Computed values

At the WC level, Cr2TiNbN4 (P2/m) (spins parallel) shows a calculated bandgap energy of 0.00 eV.
According to HISS+SOC, a (100)-oriented tetragonal ordered CdS0.8Se0.2 surface (No. 82) (18.6 Å film) has a calculated bandgap energy of 2.02 eV.
According to HSE06+D3, orthorhombic carbon ditelluride (No. 60) has a calculated bandgap energy of 1.59 eV.
According to HSE06, orthorhombic perovskite calcium zirconium trioxide (at 4 GPa) has a calculated bandgap energy of 5.74 eV.
According to r2SCAN+rVV10, La6Sn2SbTe3 (C2/m) has a calculated bandgap energy of 0.00 eV.
At the rMS-RPBEl level, orthorhombic ReHfSe4 (No. 65) shows a calculated bandgap energy of 0.00 eV.
According to HSE06, monoclinic PbCeCuS4 (No. 11) has a calculated bandgap energy of 0.00 eV.
At the HSE06 level, Sn3S5Te (P3m1) shows a calculated bandgap energy of 0.00 eV.
According to r2SCAN, cubic La12Ni6Bi (No. 204) has a calculated bandgap energy of 0.00 eV.
According to HSE06, tetragonal SrEuBr2F2 (No. 99) has a calculated bandgap energy of 3.40 eV.
According to r2SCAN+rVV10, triclinic C14H30N8O4Pt (No. 2) has a calculated bandgap energy of 2.64 eV.
According to HSE06, orthorhombic SiSe2 (Ibam) has a calculated bandgap energy of 2.63 eV. In experiments on SiSe2 (phase not stated), the band gap is 2.4 eV.
At the r2SCAN level, rhombohedral Zr2CoZn3 (No. 166) shows a calculated bandgap energy of 0.00 eV.
At the HSE06 level, Sb3TeS6 (P21/m) shows a calculated bandgap energy of 0.00 eV.
According to HSE06, rhombohedral Ga2Cr3O12 (No. 148) has a calculated bandgap energy of 3.62 eV.
According to HSE06, Li3CuHgZnSnSiS8 (P2) has a calculated bandgap energy of 2.50 eV.
According to HSE06, triclinic C10H8ClN3O2Zn (No. 2) has a calculated bandgap energy of 3.83 eV.
According to HSE06, monoclinic BaIn2P2 (No. 14) has a calculated bandgap energy of 1.68 eV.
At the G0W0 with spin-orbit coupling level, trigonal BiGeTe3 (No. 162) shows a calculated bandgap energy of 0.36 eV.
At the HSE06 level, monoclinic CsAcZnO3 (No. 11) shows a calculated bandgap energy of 3.56 eV.
According to HSE06, Cs2MnSnCl6 (Fm-3m) has a calculated bandgap energy of 3.38 eV.
At the HSE06 level, Sc2S2Te (Immm) (+4.5% biaxial strain in the (100) plane, other dimensions held) shows a calculated bandgap energy of 1.63 eV.
According to vdW-DF-C09, rhombohedral In2NSb (No. 160) has a calculated bandgap energy of 0.00 eV.
At the r2SCANh level, SiS2-type beryllium dibromide shows a calculated bandgap energy of 6.62 eV.